First-principles data

At the r²SCAN level, orthorhombic Pt$_2$Mo (space group Immm) (uniaxially strained by -1.5% along [100], zero transverse strain) (remark: without LO-TO splitting) shows a highest optical phonon frequency at Γ of 187 cm-1.
According to r2SCAN+SOC, tetragonal AlScBa (space group I4/mmm) has a mean atomic volume of 32.9 Å³/atom.
According to r²SCAN, BiMgIrO6 (space group P-31c) has an rms displacement of Bi along c at 298 K of 0.097 angstrom, a 298 K rms displacement ⟨u_⊥c²⟩^(1/2) of bismuth atoms of 0.062 angstrom, an rms displacement of Mg along c at 298 K of 0.085 angstrom, a 298 K rms displacement ⟨u_⊥c²⟩^(1/2) of magnesium atoms of 0.083 angstrom, an rms displacement of Ir along c at 298 K of 0.064 angstrom and a 298 K rms displacement ⟨u_⊥c²⟩^(1/2) of iridium atoms of 0.054 angstrom.
At the r²SCAN level, monoclinic AuSbOS (space group P2$_1$) shows an energy above the convex hull of 49 meV/atom, an atomization energy per atom of 3.58 eV atom⁻¹, a ρ$_{calc}$ of 6.34 g/cm³ and a ΔE$_f$ with SOC of -0.627 eV atom⁻¹.
According to r²SCAN, orthorhombic IrAsTe (space group Pmn2$_1$) ((100) biaxial strain, ε = -2%) has a lowest zone-center optical phonon frequency (negative if imaginary) of 101.2 cm-1.
At the r²SCAN level, tetragonal Ga$_6$CoLa (space group P4/mmm) shows a compression modulus of 92 GPa.
At the r²SCAN level, monoclinic AuPtY$_2$ (space group P2$_1$/m) shows a ρ × λ (worst axis) of 24.9 ×10⁻¹⁶ Ω m².
At the r2SCAN+rVV10 level, triclinic C$_{10}$H$_6$CoN$_6$NaO$_8$ (space group P-1) shows a mean net atomic charge of Na from Bader analysis of 0.90 e, a mean net atomic charge of Co from Bader analysis of 1.36 e, a mean net atomic charge of C from Bader analysis of 0.81 e, a mean net atomic charge of O from Bader analysis of -0.88 e, a mean net atomic charge of N from Bader analysis of -0.69 e and a mean net atomic charge of H from Bader analysis of 0.14 e.
At the r²SCAN level, the Hf–Zr complex (Hf$_\text{Al}$–Zr$_\text{Al}$) in α-Al$_2$O$_3$ (space group R-3c) (remark: some electrons of Hf_Al–Zr_Al(-3) may be the host's own; some electrons of Hf_Al(-2) may be the host's own) shows a binding energy (positive means attraction) for (Hf$_\text{Al}$–Zr$_\text{Al}$) (q = -3) from Hf$_\text{Al}$ (q = -2) + Zr$_\text{Al}$ (q = -1) of 1.91 eV.
According to r2SCAN+U, the random-alloy phase of Zn$_{0.25}$Co$_{0.75}$PtF$_6$ (space group R-3) has a mean nearest-neighbour Co–F distance of 2.02 angstrom and a mean nearest-neighbour Zn–F distance of 2.02 angstrom.
At the r²SCAN level, the rock-salt GaP (331) surface (remark: perhaps lowered by a distortion) shows an E$_{surf}$ of 0.24 J m⁻². In experiments on GaP (F-43m), the surface energy is 1.5 J/m² (single crystal, (110) face, indentation bend fracture).
At the r²SCAN level, cubic SnFe$_4$Ti (space group F-43m) shows a volume-specific absorption cross-section σ$_{abs}$/V of a small sphere in H₂O (400–700 nm) of 13 μm²/μm³ and a volume-specific absorption cross-section σ$_{abs}$/V of a small sphere in H₂O (700–1350 nm) of 4.3 μm²/μm³.
At the r²SCAN level, monoclinic InSr$_2$SbO$_6$ (space group P2$_1$/c) (at a temperature of 300 K) shows a frequency below which phonons contribute 50% of κ$_L$ in 100 nm grains of 76 cm-1 and a frequency below which phonons contribute 90% of κ$_L$ in 100 nm grains of 369 cm-1.
According to WC, hexagonal NiFeP (space group P-62m) has an electronic density of states near the Fermi level (within about 0.2 eV) of 0.621 states/eV per atom, a spin polarization P close to the Fermi level of -70.79 % and a max. atomic spin moment m$_s$ of 1.306 Bohr magnetons.
At the r2SCAN shifted to the HSE06 gap with spin–orbit coupling level, cubic TlBH$_4$ (space group F-43m) shows a threshold energy for direct absorption of 10 per micrometer of 4.64 eV, a direct absorption coefficient at 589 nm of 0.00 per μm and a η$_{max}$ of an ideal 0.5 μm thick solar cell (direct transitions only) of 0.0 %.
According to vdW-DF2, monoclinic Sn$_2$BaO$_3$ (space group C2/c) has a compression modulus of 39 GPa.
At the r²SCAN level, monoclinic PdMnAs$_6$ (space group C2/m) shows a Mn-site V$_{zz}$ of 1.18 ×10²¹ V/m², a Mn quadrupolar asymmetry parameter η$_Q$ of 0.40, an unsigned quadrupole coupling constant (QCC) of Mn of 9.38 MHz and a maximum manganese nuclear quadrupole resonance (NQR) frequency of 2.73 MHz.
According to HSE, orthorhombic MnRb$_2$Se$_3$ (space group Cmcm) has a calculated VBM–CBM gap of 0.00 eV.
At the vdW-DF2 level, the monoclinic AlAg$_6$ (001) surface (space group C2/m) (film thickness 18.8 Å) shows an electronic density of states near the Fermi level (within about 0.2 eV) of 0.283 states/eV per atom.
At the r2SCAN+U level, monoclinic Mn$_3$Ca$_2$O$_8$ (space group C2/m) (at a temperature of 300 K) shows a cubic anharmonic force as a percentage of the harmonic force at classical thermal displacements of 13, a four-phonon share of heat-carrying phonon scattering in per cent of 3 and a percentage of lattice thermal conductivity from wave-like tunnelling of 2.
At the r2SCAN shifted to the HSE06 gap level, monoclinic Ag$_2$SiS$_3$ (space group C2/c) shows a refractive index for 589 nm light polarised parallel to the b-axis of 2.51, a principal refractive index at 589 nm (axis inclined 37° to c) of 2.66 and a principal refractive index at 589 nm (32° from a) of 2.93.
According to r²SCAN, tetragonal Al$_4$SrSb$_2$O$_{12}$ (space group I4/m) has a valence-band separation E$_{v1}$ − E$_{v2}$ of 0.30 eV.
At the r²SCAN level, cubic Mn$_2$WTi (space group Fm-3m) shows a mean atomic volume of 13.0 Å³/atom.
According to r²SCAN, orthorhombic Mo$_4$WNb$_2$ (space group Fmm2) (6 GPa) has a mean atomic volume of 15.9 Å³/atom.